Simulation summary

Y₃Se₂S₂ [C2/m] was studied in r²SCAN, where its unit cell volume (Z = 2) equals 357.2 Å³. Within r²SCAN+D3, C15 GdFe2 [Fd-3m] is found to have a unit cell volume (Z = 8) of 395.0 Å³. SnNb₂B [P6₃/mmc] was studied in r²SCAN, where its unit cell volume equals 131.3 Å³ and its number of atoms in the cell equals 8. Within r²SCANh, NbRbO₃ [P4mm] is found to have a unit cell volume of 80.60 Å³ and a number of atoms in the cell of 5. Zn₄CdSe₅ [I-4m2] was studied in PET-MAD-S 1.6 (machine-learned potential), where its unit cell volume equals 477.1 Å³ and its number of atoms in the cell equals 20. Within GFN1-xTB (tight binding), Ga₄As₃Sb [Cm] is found to have a unit cell volume of 404.5 Å³ and a number of formula units Z of 2. Within PET-OMat-S (machine-learned potential), InMgPt [F-43m] is found to have a unit cell volume of 260.0 Å³ and a number of formula units Z of 4. Within GGA-PBEsol, Li₃SbS₄ [R3c] is found to have a unit cell volume (hexagonal axes) of 1011 Å³ and a number of formula units Z of 6. Within PET-MAD-S 1.6 (machine-learned potential), Bi₂Ca₂RbCs [P4mm] is found to have a unit cell volume of 265.2 Å³, a number of formula units Z of 1 and a volume per atom of 44.21 Å³. CsNpF6 [R-3] was studied in r²SCAN, where its unit cell volume (hexagonal axes, 24 atoms) equals 461.0 Å³. BiTl₂Na [Fm-3m] was studied in LAK, where its unit cell volume (Z = 4) equals 540.9 Å³. AlWO₄ [Cmmm] was studied in PET-OMAD-S (machine-learned potential), where its unit cell volume equals 119.2 Å³ and its number of formula units Z equals 2. Ga₄InAlTe₃S₃ [Cm] was studied in HSE06+D3, where its unit cell volume equals 641.4 Å³, its number of formula units Z equals 2 and its volume per atom equals 26.72 Å³. B₇As₃Sb₄ [R3] was studied in PET-MAD-S 1.6 (machine-learned potential), where its unit cell volume (hexagonal axes) equals 674.3 Å³ and its number of atoms in the cell equals 42. Within r²SCAN, Ni₅ZrB₂ [Amm2] is found to have a unit cell volume of 168.3 Å³ and a number of formula units Z of 2. RuCrBa₂O₆ [P6₃mc] was studied in r²SCAN+U, where its unit cell volume (20 atoms) equals 267.6 Å³. BiSc₂LiO₆ [R3] was studied in BEEF-vdW, where its unit cell volume (hexagonal axes) equals 377.9 Å³ and its number of formula units Z equals 3. Bi₂S₃ [C2/m] was studied in PBE+D3(BJ), where its unit cell volume (Z = 2) equals 254.7 Å³ and its volume per atom equals 25.47 Å³. HgMgCa₂Sb₄ [I-4m2] was studied in r²SCAN, where its unit cell volume equals 441.8 Å³ and its number of atoms in the cell equals 16. BiTeBr [Pnma] was studied in r²SCAN+rVV10, where its unit cell volume equals 402.5 Å³ and its number of formula units Z equals 4. Within r²SCAN+rVV10, PuScRb₂Te₄ [P2/m] is found to have a unit cell volume of 289.4 Å³ and a number of formula units Z of 1. Within GGA-PBEsol, KF₂H [R-3m] is found to have a unit cell volume (hexagonal axes) of 203.5 Å³ and a number of formula units Z of 3. NbCsO₃ [C2/m] was studied in r²SCAN, where its unit cell volume equals 712.0 Å³ and its number of formula units Z equals 8. Within r²SCAN, PbCO₃ [R32] is found to have a unit cell volume (hexagonal axes, 15 atoms) of 224.0 Å³. Within HSE, Sn₂AlIn [P4/mmm] (remark: doubtful: it relaxed to a cell whose proportions differ from the given one's by over 8%) is found to have a unit cell volume of 99.14 Å³ and a number of formula units Z of 1. Within r²SCAN, Al₃Ca₃SrSi₅ [P-6m2] is found to have a unit cell volume of 268.6 Å³ and a number of atoms in the cell of 12. Within GGA-PBEsol, Ti₂ZrPb₃O₉ [Pmm2] is found to have a unit cell volume (Z = 1) of 199.8 Å³. AuRbC₂ [P4₂/mmc] was studied in HSE, where its unit cell volume (Z = 2) equals 224.6 Å³ and its volume per atom equals 28.08 Å³. Within rev-vdW-DF2, PdPtSe₂S₂ [Pc] is found to have a unit cell volume of 251.9 Å³ and a number of formula units Z of 2. Within GGA-PBEsol, GeBi₂Te₄ [I-4m2] is found to have a unit cell volume (Z = 2) of 453.4 Å³ and a volume per atom of 32.38 Å³. BeAl₃B₆O₁₆H₃ [R3m] was studied in r²SCAN, where its unit cell volume (hexagonal axes, Z = 3) equals 604.6 Å³. Si₅Ge₇ [C2] was studied in GFN1-xTB (tight binding), where its unit cell volume (Z = 2) equals 513.9 Å³ and its volume per atom equals 21.41 Å³.